DFT results

When SnY<sub>2</sub>BaSe<sub>6</sub> (Pnnm, no. 58) is calculated with r2SCAN, the volume of the conventional unit cell (40 atoms) is 1060 Å³.
We ran rMS-RPBEl on BiSn<sub>2</sub>Au<sub>4</sub>Sb (I-4m2, no. 119) and found that its volume of the conventional unit cell (16 atoms) is 375.6 Å³ and its volume per atom is 23.47 Å³.
When α-NaS (P-62m, no. 189) is calculated with PBE, the volume of the conventional unit cell is 274.4 Å³ and the number of atoms in the cell is 12.
We ran AM05 on In<sub>3</sub>BN<sub>2</sub>P<sub>2</sub> (P3m1, no. 156) and found that its volume of the conventional unit cell is 137.1 Å³ and its number of atoms in the cell is 8.
We ran PBEsol on Sr<sub>2</sub>Ba<sub>2</sub>P<sub>2</sub>O (I4/mmm, no. 139) and found that its volume of the conventional unit cell (Z = 2) is 386.2 Å³.
When VHfS<sub>4</sub> (P2/m, no. 10) is calculated with PBE+D3(BJ), the volume of the conventional unit cell is 112.6 Å³, the number of atoms in the cell is 6 and the volume per atom is 18.77 Å³.
We ran PBE on VW<sub>2</sub>TiSi<sub>4</sub> (Pmm2, no. 25) and found that its volume of the conventional unit cell is 116.6 Å³ and its number of formula units Z is 1.
When Sr3SiS (P3m1) is calculated with PET-OMAD-S (machine-learned potential), the volume of the conventional unit cell is 164.8 Å³, the number of formula units Z is 1 and the volume per atom is 32.97 Å³.
We ran r2SCAN on ordered Ge<sub>0.5</sub>Si<sub>0.5</sub>O<sub>2</sub> (I-4, no. 82) and found that its volume of the conventional unit cell is 183.1 Å³, its number of atoms in the cell is 12 and its volume per atom is 15.26 Å³.
We ran HSE06 on MoNb<sub>2</sub>TaC<sub>4</sub> (Cm, no. 8) and found that its volume of the conventional unit cell is 173.3 Å³ and its number of atoms in the cell is 16.
We ran HSE06 on Cd<sub>2</sub>Ag<sub>2</sub>ScLaSb<sub>4</sub> (P3m1, no. 156) and found that its volume of the conventional unit cell is 538.7 Å³ and its number of atoms in the cell is 20.
We ran rVV10 on GaHgI<sub>4</sub> (P-1, no. 2) and found that its volume of the conventional unit cell (12 atoms) is 463.8 Å³ and its volume per atom is 38.65 Å³.
We ran r2SCAN on LaSO<sub>5</sub>H (P2<sub>1</sub>/c, no. 14) and found that its volume of the conventional unit cell is 386.9 Å³ and its number of formula units Z is 4.
When IrLi<sub>2</sub>Sb (F-43m, no. 216) is calculated with rev-vdW-DF2, the volume of the conventional unit cell (Z = 4) is 249.2 Å³.
When Rh<sub>5</sub>Co<sub>3</sub>Fe<sub>8</sub> (Pm-3m, no. 221) is calculated with r2SCAN, the volume of the conventional unit cell is 204.2 Å³, the number of formula units Z is 1 and the volume per atom is 12.76 Å³.
When Ga<sub>3</sub>Ta<sub>2</sub> (P4/m, no. 83) is calculated with PET-OMat-S (machine-learned potential), the volume of the conventional unit cell (Z = 2) is 165.0 Å³ and the volume per atom is 16.50 Å³.